Calculated properties

r2SCAN meta-GGA run on intermetallic La2Mg3Al (P6_3/mmc) finished: density = 3.95 g/cm³, energy above competing phases = 40 meV/atom, cohesive energy = 2.98 eV/atom, states at Fermi level = 0.87 per eV per atom
r2SCAN meta-GGA run on intermetallic TiPdBe (Pnma) finished: density = 6.85 g/cm³, cohesive energy = 4.65 eV/atom, states at Fermi level = 0.74 per eV per atom
r2SCAN+rVV10 run on CuHgInI6 (C2) finished: density = 4.84 g/cm³, energy above competing phases = 35 meV/atom, cohesive energy = 2.20 eV/atom
r2SCAN meta-GGA run on lithium orthoantimonate (P2/c) finished: density = 4.55 g/cm³, cohesive energy = 4.35 eV/atom
r2SCAN+rVV10 run on lithium metaborate dihydrate (C2) finished: density = 1.89 g/cm³, energy above competing phases = 24 meV/atom, cohesive energy = 4.54 eV/atom [experiment: LiH4BO4 (Pbca): density 1.8 g/cm³ (298 K)]
r2SCAN meta-GGA run on intermetallic RhPd (P6_3/mmc), no spin finished: density = 12.15 g/cm³, cohesive energy = 4.66 eV/atom, states at Fermi level = 1.501 per eV per atom
r2SCAN meta-GGA run on LuScSi2O7 (C2) finished: density = 4.89 g/cm³, energy above competing phases = 0 meV/atom, cohesive energy = 6.88 eV/atom
r2SCAN+U run on calcium vanadium technetium oxide (Ca2VTcO6) (P2_1/c) finished: density = 4.83 g/cm³, energy above competing phases = 7 meV/atom
r2SCAN meta-GGA run on intermetallic YAuAl3 (I4mm) finished: density = 6.28 g/cm³, energy above competing phases = -20 meV/atom, cohesive energy = 4.32 eV/atom, states at Fermi level = 0.24 per eV per atom
DFT (PBEsol) run on intermetallic CaLuRh4 (F-43m) finished: density = 10.25 g/cm³, states at Fermi level = 0.69 per eV per atom
r2SCAN meta-GGA run on zirconium tantalum phosphide (ZrTa3P4) (P-6m2) finished: density = 9.52 g/cm³, energy above competing phases = 109 meV/atom, cohesive energy = 6.44 eV/atom, states at Fermi level = 0.57 per eV per atom
DFT (PBE) run on lanthanum nickel boride (LaNi4B) (P6/mmm) finished: density = 8.06 g/cm³, energy above competing phases = -15 meV/atom, cohesive energy = 5.33 eV/atom, states at Fermi level = 0.43 per eV per atom
r2SCAN meta-GGA run on SbBO4 (I-4) finished: density = 4.13 g/cm³, cohesive energy = 5.08 eV/atom
r2SCAN meta-GGA run on double perovskite strontium aluminum niobate finished: density = 5.50 g/cm³, energy above competing phases = -48 meV/atom, cohesive energy = 6.36 eV/atom
r2SCAN+rVV10 run on cesium lead iodide (R-3) finished: density = 4.80 g/cm³, energy above competing phases = 72 meV/atom, cohesive energy = 2.77 eV/atom
r2SCAN+rVV10 run on potassium nickel selenide (K2Ni3Se4) (Fddd) finished: density = 4.67 g/cm³, energy above competing phases = -34 meV/atom, cohesive energy = 3.78 eV/atom
r2SCAN meta-GGA run on intermetallic Na2Au (Pnma) finished: density = 5.64 g/cm³, energy above competing phases = 43 meV/atom, cohesive energy = 2.10 eV/atom, states at Fermi level = 0.38 per eV per atom
r2SCAN meta-GGA run on Ba2UO4Se2 (C2/m) finished: density = 6.42 g/cm³, energy above competing phases = 131 meV/atom, cohesive energy = 5.59 eV/atom, states at Fermi level = 0.62 per eV per atom
r2SCAN meta-GGA run on lithium rhenium fluoride (LiReF5) (P-1) finished: density = 5.81 g/cm³, energy above competing phases = -4 meV/atom, cohesive energy = 4.52 eV/atom
r2SCAN+rVV10 run on rubidium fluoride (RbF3) (R-3m) finished: density = 3.72 g/cm³, energy above competing phases = -28 meV/atom, cohesive energy = 2.49 eV/atom
r2SCAN meta-GGA run on cesium thallium oxide (CsTlO2) (Pbca) finished: density = 6.88 g/cm³, energy above competing phases = 8 meV/atom, cohesive energy = 3.18 eV/atom
r2SCAN+rVV10 run on cesium gold phosphide (Cs2AuP7) (P1) finished: density = 3.49 g/cm³, cohesive energy = 3.36 eV/atom
r2SCAN meta-GGA run on Sr6TlPb (Pmm2), no spin finished: density = 4.74 g/cm³, states at Fermi level = 0.962 per eV per atom
r2SCAN+U run on K2UCmO6 (I4/mmm) finished: density = 6.80 g/cm³, energy above competing phases = 40 meV/atom